First-principles data

- Tm3YO6 (space group Ia-3), temperature: 300: r2SCAN lattice thermal conductivity along c at 300 K by the Boltzmann equation in r2SCAN 13.18 W/(m K)
- AgInMo2O8 (space group P2/c), temperature: 300: r2SCAN lattice thermal conductivity along c at 300 K by the Boltzmann equation in r2SCAN 3.26 W/(m K)
- Ge3P4 (space group P-43m), temperature: 300: r2SCAN lattice thermal conductivity along c at 300 K by the Boltzmann equation in r2SCAN 24.60 W/(m K)
- ZnAs2 (space group P4_12_12), temperature: 300: r2SCAN+rVV10 lattice thermal conductivity along c at 300 K by the Boltzmann equation in r2SCAN 9.43 W/(m K)
- AgAu3O6 (space group P1), temperature: 300: r2SCAN lattice thermal conductivity along c at 300 K by the Boltzmann equation in r2SCAN 14.76 W/(m K)